Na$_2$UO$_2$(P$_2$O$_7$) [Pna2$_1$, No. 33] / r²SCAN / P–O nearest-neighbor distance: 1.50 Å / U–O nearest-neighbor distance: 1.78 Å / Na–O nearest-neighbor distance: 2.25 Å
K$_2$NpO$_4$ [I4/mmm, No. 139] / r²SCAN+rVV10 / net magnetic moment μ: 0.00 μ_B/atom
(11$\bar{1}$)-oriented Cs$_3$PuO$_4$(OH)$_2$·3H$_2$O surface [C2/c, No. 15], outermost layer H, subsurface 2 Cs / r²SCAN / atom-projected moment m of the Pu atoms closest to the surface: 0.94 μ_B
ZrOs on InGaP2(001) / r²SCAN / interfacial energy γ: 0.38 J/m2
RuRh$_4$Ni [Amm2, No. 38] / r²SCAN / density of electronic states g(E) within roughly 0.2 eV on either side of the Fermi level: 1.326 states/eV per atom / degree of spin polarisation around E$_F$: -1.00 % / largest on-site spin moment: 0.621 μ_B
Ti$_3$FeIr$_2$GaAl$_2$ [Amm2, No. 38] / r²SCAN / partial DOS of Ti 3d states at E$_F$ per eV and Ti atom: 0.41 / partial DOS of Fe 3d states at E$_F$ per eV and Fe atom: 0.35 / partial DOS of Ir 5d states at E$_F$ per eV and Ir atom: 0.15 / partial DOS of Ga 4s states at E$_F$ per eV and Ga atom: 0.011 / partial DOS of Ga 4p states at E$_F$ per eV and Ga atom: 0.20 / partial DOS of Al 3p states at E$_F$ per eV and Al atom: 0.22
Na3Zn2NiF9 [P-3m1] / r²SCAN+U / electron band mass: 0.51 m_0
(0001)-oriented TaSn$_2$ surface [P6$_4$22, No. 181], 12.3 Å film / HSE / work function φ: 4.29 eV
Ba$_3$Sr$_6$Ag [P2$_1$/m, No. 11] / r²SCAN / number of interstitial electrons per formula unit: 0.11
BaCu$_5$Si$_2$ [Immm, No. 71] / r²SCAN / Ba 5p orbital occupancy per atom: 6.0 / Ba 5p-band center vs. E$_F$ (occupied states): -13.57 eV / Cu 3d orbital occupancy per atom: 9.8 / Cu 3d-band center vs. E$_F$ (occupied states): -3.25 eV / Si 3p orbital occupancy per atom: 3.8 / Si 3p-band center vs. E$_F$ (occupied states): -3.36 eV
C18H15CrNO3 [P-1], C vacancy, site 2i at 0.01 0.17 0.91, in equilibrium with the phases into which the crystal would decompose / r²SCAN+rVV10 with HSE06 band edges / defect formation energy at mid-gap: 0.82 eV
Pb$_3$ZnS$_2$Se$_2$ [P3m1, No. 156] / r²SCAN / enthalpy of formation: -0.55 eV/atom
Ba$_2$SrIn$_2$As$_4$ [C2/m, No. 12], at 300 K / r²SCAN+rVV10 / lattice thermal conductivity: 1.6 W/m·K / κ$_L$ (isotopically pure): 1.6 W/m·K / phonon thermal conductivity κ$_{ph}$ in grains of size 100 nm: 1.2 W/m·K / thermal diffusivity α (lattice only): 1.2 mm²/s / isochoric heat capacity per unit volume: 1.35 MJ/(m³ K) / heat-capacity-weighted anharmonic linewidth (% of frequency): 2.2
CuIn$_2$Ga$_8$ [P4/mmm, No. 123] / r²SCAN / interband part of Im ε(ω) at a photon energy of 0.5 eV: 158 / interband part of Im ε(ω) at a photon energy of 0.75 eV: 129 / interband part of Im ε(ω) at a photon energy of 1 eV: 104 / interband part of Im ε(ω) at a photon energy of 1.25 eV: 59 / interband part of Im ε(ω) at a photon energy of 1.5 eV: 40 / interband part of Im ε(ω) at a photon energy of 2 eV: 21
Ba2Pt3AgSb4 [P-4m2] / r²SCAN+rVV10 / CIELAB lightness: 68 / a* value: 3 / CIELAB yellow-blue coordinate b*: -2 / colour coordinate C* (CIELAB): 4
ZrTa$_2$Al$_4$ [I4/mmm, No. 139] / r²SCAN / V/N: 17.4 Å³/atom
Ga$_2$SiGeO$_6$ [P31m, No. 157], at 6 GPa / HSE / V/N: 11.6 Å³/atom
Zr$_4$RhAl [I422, No. 97] / r²SCAN / ⟨q$_{Bader}$⟩(Zr): 0.76 e / ⟨q$_{Bader}$⟩(Rh): -2.32 e / ⟨q$_{Bader}$⟩(Al): -0.71 e
CaAuBi [F$\bar{4}$3m, No. 216], p-type transport / r²SCAN with spin–orbit coupling (remark: The undoped crystal's own electrons and holes change the coefficient by 10 μV/K or more up to 10²⁰ per cm³ at 300 K, up to 10²⁰ at 600 K and up to 10²⁰ at 900 K, and the second set's often at heavier doping and lower temperature too. Those values, of which some even have their sign reversed, hang on the overlap, and on giving electrons and holes the same relaxation time. r2SCAN can close a real gap. HSE06 gives these bands no gap) / Seebeck coefficient at 900 K and a carrier concentration of 1e+18 cm⁻³: -68 μV K⁻¹ / Seebeck coefficient at 900 K and a carrier concentration of 1e+19 cm⁻³: -68 μV K⁻¹ / Seebeck coefficient at 900 K and a carrier concentration of 1e+20 cm⁻³: -65 μV K⁻¹ / Seebeck coefficient at 900 K and a carrier concentration of 1e+21 cm⁻³: 33 μV K⁻¹
sinoite (disilicon dinitride oxide), Al atom occupying a Si lattice site (AlSi) / r²SCAN with HSE06 band edges (remark: further charges may be stable) / photoluminescence linewidth at 300 K for recombination of a conduction-band electron with the defect in charge state 0: 0.74 eV
Hg$_4$S$_2$SeTe [Cm, No. 8] / MACE-MPA-0 (machine-learned potential) / V/N: 30.6 Å³/atom
rutile tin(IV) oxide [P4$_2$/mnm, No. 136], -3.6% biaxial strain in the (100) plane / HSE / computed smallest direct gap: 3.445 eV / strain energy per atom: 30.08 meV/atom / ⟨σ$_∥$⟩ (tension positive): -11.16 GPa [expt.: unstrained SnO2 (tetragonal, P42/mnm): band gap 3.6 eV]
Fe$_5$Ga [Cmmm, No. 65], +1.6% biaxial strain in the (001) plane, other dimensions held / GGA-PBEsol / computed energy gap: 0.00 eV
zinc orthostannate (001) [Imma] [spinel (100)]/Cu$_2$CdGeTe$_4$(001) [I$\bar{4}$2m] / r²SCAN+rVV10 with HSE06 band edges / valence band offset of the film with respect to the substrate: -1.98 eV / conduction band offset of the film with respect to the substrate: 0.308 eV